r²SCAN+rVV10 gives Sr3Pd2Bi3 [#63] (remark: metallic, and in good metals electrons carry most of the heat) a B/G of 1.87, a longitudinal elastic wave velocity (vl) of 3.35 km s⁻¹, a transverse acoustic velocity of 1.87 km s⁻¹, an average sound velocity of 2.09 km s⁻¹, a θ_Debye of 203 K and a κL,min of 0.42 W m-1 K-1.